Q: What does DFT (r2SCAN) give for Mn4InAlB4 (Cmmm, orthorhombic)?
A: The unit cell volume is 211.3 Å³ and the number of formula units Z is 2.

Q: What does DFT (LDA) give for Ge3Si5 (P3m1, trigonal)?
A: The unit cell volume is 166.0 Å³ and the number of atoms in the cell is 8.

Task: estimate the hybrid DFT (HSE06) result for ScRh4In3 (R-3m, rhombohedral).
Answer: unit cell volume (hexagonal axes, 24 atoms) 391.3 Å³

Task: estimate the DFT (PBEsol) result for Al2Ga4P5As (P1, triclinic).
Answer: unit cell volume 247.5 Å³ and number of atoms in the cell 12

Q: What does DFT (r2SCAN) give for La3RuRh (P2_1/c, monoclinic)?
A: The unit cell volume is 549.2 Å³ and the number of formula units Z is 4.

Task: estimate the HSE06+D3 result for BiZnPTe (R-3m).
Answer: unit cell volume (hexagonal axes, Z = 6) 617.8 Å³

Task: estimate the DFT (PBEsol) result for Ag2SiSe3 (Cmc2_1, orthorhombic).
Answer: unit cell volume 574.8 Å³ and number of formula units Z 4

Q: What does DFT (PBE) give for Au3Ga3Sb2 (Pmm2, orthorhombic)?
A: The unit cell volume is 189.0 Å³ and the number of formula units Z is 1.

Q: What does HISS give for BaCu2Ge (P6_3/mmc, hexagonal)?
A: The unit cell volume (8 atoms) is 179.1 Å³.

Task: estimate the DFT (PBEsol) result for ε-TaN (P-62m, hexagonal).
Answer: unit cell volume (6 atoms) 67.43 Å³ and volume per atom 11.24 Å³

Q: What does r2SCAN+rVV10 give for BaHgSe (P4/nmm, tetragonal)?
A: The unit cell volume is 193.8 Å³ and the number of atoms in the cell is 6.

Q: What does MACE-MPA-0+D3(BJ) (machine-learned potential) give for SnSiO4 (Pmn21)?
A: The unit cell volume (12 atoms) is 120.7 Å³.

Task: estimate the DFT (r2SCAN) result for Be2Zn3CdSeS3Te2 (P1, triclinic).
Answer: unit cell volume (12 atoms) 261.7 Å³

Q: What does DFT (r2SCAN) give for TiCoPt (P4/nmm)?
A: The unit cell volume is 86.46 Å³ and the number of formula units Z is 2.

Q: What does DFT (r2SCAN) give for LiIn2AsTe2 (I-4m2, tetragonal)?
A: The unit cell volume (Z = 2) is 377.6 Å³.

Task: estimate the DFT (r2SCAN) result for Ba2FeTiO6 (R3m).
Answer: unit cell volume (hexagonal axes, 60 atoms) 795.6 Å³